{"compound": "MgZn4O5", "space_group": "P3m1", "method": "DFT (r2SCAN)", "remark": "signs depend on the cell's orientation", "second-harmonic coefficient (d33) [pm/V]": 13.0, "second-harmonic coefficient (d31) [pm/V]": -4.87, "second-harmonic coefficient (d22) [pm/V]": 0.74}
{"compound": "Sc2TiO5", "space_group": "Cmc21", "method": "DFT (r2SCAN)", "remark": "signs depend on the cell's orientation", "second-harmonic coefficient (d33) [pm/V]": 2.42, "second-harmonic coefficient (d31) [pm/V]": 1.20, "second-harmonic coefficient (d32) [pm/V]": 0.13}
{"compound": "monoclinic Sn2Be2AsP3", "space_group": "C2", "method": "DFT (r2SCAN)", "remark": "signs depend on the cell's orientation", "second-harmonic coefficient (d23) [pm/V]": 30.9, "second-harmonic coefficient (d16) [pm/V]": -24.1, "second-harmonic coefficient (d14) [pm/V]": 18.4, "second-harmonic coefficient (d22) [pm/V]": 2.69}
{"compound": "rhombohedral AlCuP2S6", "space_group": "R3", "method": "DFT (r2SCAN)", "remark": "signs depend on the cell's orientation", "second-harmonic coefficient (d22) [pm/V]": -6.67, "second-harmonic coefficient (d11) [pm/V]": 2.93, "second-harmonic coefficient (d33) [pm/V]": -2.33, "second-harmonic coefficient (d31) [pm/V]": 0.31}
{"compound": "tetragonal strontium hexafluoroaurate(V)", "space_group": "P-4m2", "method": "DFT (r2SCAN)", "remark": "signs depend on the cell's orientation", "second-harmonic coefficient (d31) [pm/V]": -0.46}
{"compound": "trigonal AlBaSiH", "space_group": "P3m1", "method": "DFT (r2SCAN)", "remark": "signs depend on the cell's orientation", "second-harmonic coefficient (d33) [pm/V]": 328, "second-harmonic coefficient (d31) [pm/V]": 63.8, "second-harmonic coefficient (d22) [pm/V]": 11.5}
{"compound": "tetragonal AlZn2AgSe4", "space_group": "I-42m", "method": "DFT (r2SCAN)", "remark": "signs depend on the cell's orientation", "second-harmonic coefficient (d14) [pm/V]": -18.9}
{"compound": "orthorhombic InMg2SbN4", "space_group": "Pmn2_1", "method": "DFT (r2SCAN)", "remark": "signs depend on the cell's orientation", "second-harmonic coefficient (d33) [pm/V]": 2.70, "second-harmonic coefficient (d32) [pm/V]": 2.51, "second-harmonic coefficient (d31) [pm/V]": 1.41}
{"compound": "monoclinic Al3YCaO7", "space_group": "P2_1", "method": "DFT (r2SCAN)", "remark": "signs depend on the cell's orientation", "second-harmonic coefficient (d14) [pm/V]": 0.29, "second-harmonic coefficient (d22) [pm/V]": 0.28, "second-harmonic coefficient (d23) [pm/V]": -0.02, "second-harmonic coefficient (d16) [pm/V]": -0.01}
{"compound": "orthorhombic CaGeS2", "space_group": "Pmc2_1", "method": "DFT (r2SCAN)", "remark": "signs depend on the cell's orientation", "second-harmonic coefficient (d31) [pm/V]": -59.0, "second-harmonic coefficient (d33) [pm/V]": -14.5, "second-harmonic coefficient (d32) [pm/V]": -14.2}
{"compound": "rhombohedral In3ScS6", "space_group": "R3", "method": "DFT (r2SCAN)", "remark": "signs depend on the cell's orientation", "second-harmonic coefficient (d22) [pm/V]": 7.33, "second-harmonic coefficient (d33) [pm/V]": -3.34, "second-harmonic coefficient (d11) [pm/V]": 2.26, "second-harmonic coefficient (d31) [pm/V]": -0.64}
{"compound": "half-Heusler NiDySb", "method": "DFT (r2SCAN)", "remark": "signs depend on the cell's orientation", "second-harmonic coefficient (d14) [pm/V]": -204}
{"compound": "triclinic Ga2ZnTe2Se2", "space_group": "P1", "method": "DFT (r2SCAN)", "remark": "signs depend on the cell's orientation", "second-harmonic coefficient (d14) [pm/V]": -64.4, "second-harmonic coefficient (d23) [pm/V]": -15.8, "second-harmonic coefficient (d32) [pm/V]": 11.6, "second-harmonic coefficient (d22) [pm/V]": -11.2, "second-harmonic coefficient (d12) [pm/V]": 10.6, "second-harmonic coefficient (d31) [pm/V]": -6.09}
{"compound": "Li2SiF6", "space_group": "P321", "method": "DFT (r2SCAN)", "remark": "signs depend on the cell's orientation", "second-harmonic coefficient (d11) [pm/V]": -0.01}
{"compound": "cubic Cs2Sr2C3O9", "space_group": "I2_13", "method": "DFT (r2SCAN)", "remark": "signs depend on the cell's orientation", "second-harmonic coefficient (d14) [pm/V]": 0.03}
{"compound": "MgZrO3", "space_group": "R3c", "method": "DFT (r2SCAN)", "remark": "signs depend on the cell's orientation", "second-harmonic coefficient (d33) [pm/V]": -7.97, "second-harmonic coefficient (d22) [pm/V]": 2.09, "second-harmonic coefficient (d31) [pm/V]": 0.64}
{"compound": "KB5O6(OH)4·2H2O", "space_group": "Aea2", "method": "DFT (r2SCAN)", "remark": "signs depend on the cell's orientation", "second-harmonic coefficient (d33) [pm/V]": -0.14, "second-harmonic coefficient (d31) [pm/V]": 0.06, "second-harmonic coefficient (d32) [pm/V]": 0.00}
{"compound": "Y2Ag2Te3Se", "space_group": "Cm", "method": "DFT (r2SCAN)", "remark": "signs depend on the cell's orientation", "second-harmonic coefficient (d11) [pm/V]": -40.6, "second-harmonic coefficient (d33) [pm/V]": 35.5, "second-harmonic coefficient (d12) [pm/V]": -14.0, "second-harmonic coefficient (d13) [pm/V]": 12.0, "second-harmonic coefficient (d31) [pm/V]": 9.02, "second-harmonic coefficient (d32) [pm/V]": 6.70}
{"compound": "orthorhombic plumbous oxide", "space_group": "Aem2", "method": "DFT (r2SCAN)", "remark": "signs depend on the cell's orientation", "second-harmonic coefficient (d32) [pm/V]": -11.0, "second-harmonic coefficient (d31) [pm/V]": -5.63, "second-harmonic coefficient (d33) [pm/V]": 4.26}
{"compound": "SnGeS2", "space_group": "Pmn21", "method": "DFT (r2SCAN)", "remark": "signs depend on the cell's orientation", "second-harmonic coefficient (d31) [pm/V]": 111, "second-harmonic coefficient (d33) [pm/V]": 51.2, "second-harmonic coefficient (d32) [pm/V]": 10.8}
{"compound": "rhombohedral TiP2S6", "space_group": "R3", "method": "DFT (r2SCAN)", "remark": "signs depend on the cell's orientation", "second-harmonic coefficient (d22) [pm/V]": 37.0, "second-harmonic coefficient (d31) [pm/V]": -1.37, "second-harmonic coefficient (d33) [pm/V]": 1.22, "second-harmonic coefficient (d11) [pm/V]": 0.45}
{"compound": "CaSiTeO6", "space_group": "P312", "method": "DFT (r2SCAN)", "remark": "signs depend on the cell's orientation", "second-harmonic coefficient (d22) [pm/V]": -3.12}
{"compound": "orthorhombic BeZnTe2", "space_group": "Pmn2_1", "method": "DFT (r2SCAN)", "remark": "signs depend on the cell's orientation", "second-harmonic coefficient (d33) [pm/V]": 32.6, "second-harmonic coefficient (d32) [pm/V]": -10.2, "second-harmonic coefficient (d31) [pm/V]": -9.27}
{"compound": "Ge3Si13", "space_group": "P1", "method": "DFT (r2SCAN)", "remark": "signs depend on the cell's orientation", "second-harmonic coefficient (d14) [pm/V]": -0.08, "second-harmonic coefficient (d11) [pm/V]": 0.05, "second-harmonic coefficient (d31) [pm/V]": 0.02, "second-harmonic coefficient (d32) [pm/V]": 0.01}
{"compound": "monoclinic CdCu2SiTeS3", "space_group": "Cm", "method": "DFT (r2SCAN)", "remark": "signs depend on the cell's orientation", "second-harmonic coefficient (d31) [pm/V]": 30.2, "second-harmonic coefficient (d11) [pm/V]": 19.4, "second-harmonic coefficient (d33) [pm/V]": 18.3, "second-harmonic coefficient (d13) [pm/V]": 14.1, "second-harmonic coefficient (d12) [pm/V]": 5.27, "second-harmonic coefficient (d32) [pm/V]": 2.15}
{"compound": "ZnGaAlSe4", "space_group": "I-4", "method": "DFT (r2SCAN)", "remark": "signs depend on the cell's orientation", "second-harmonic coefficient (d14) [pm/V]": 24.1, "second-harmonic coefficient (d31) [pm/V]": -3.21}
{"compound": "orthorhombic Al4BaO7", "space_group": "Pmn2_1", "method": "DFT (r2SCAN)", "remark": "signs depend on the cell's orientation", "second-harmonic coefficient (d32) [pm/V]": 0.15}
{"compound": "Mg2HgSe3", "space_group": "Cc", "method": "DFT (r2SCAN)", "remark": "signs depend on the cell's orientation", "second-harmonic coefficient (d33) [pm/V]": -30.1, "second-harmonic coefficient (d12) [pm/V]": -18.7, "second-harmonic coefficient (d11) [pm/V]": 18.1, "second-harmonic coefficient (d32) [pm/V]": 13.4, "second-harmonic coefficient (d31) [pm/V]": 12.5, "second-harmonic coefficient (d13) [pm/V]": 0.95}
{"compound": "triclinic lanthanum pyrosilicate", "space_group": "P1", "method": "DFT (r2SCAN)", "remark": "signs depend on the cell's orientation", "second-harmonic coefficient (d22) [pm/V]": 0.74, "second-harmonic coefficient (d12) [pm/V]": 0.66, "second-harmonic coefficient (d11) [pm/V]": -0.53, "second-harmonic coefficient (d31) [pm/V]": 0.46, "second-harmonic coefficient (d33) [pm/V]": -0.36, "second-harmonic coefficient (d23) [pm/V]": 0.29}